| formula | symmetry | method | elastic constant (C11) [GPa] | elastic constant (C12) [GPa] | elastic constant (C13) [GPa] | elastic constant (C22) [GPa] | elastic constant (C23) [GPa] | elastic constant (C33) [GPa] |
|---|---|---|---|---|---|---|---|---|
| Ge2La2Si | C2/m, No. 12 | r²SCAN | 143 | 31.8 | 34.0 | 107 | 63.7 | 122 |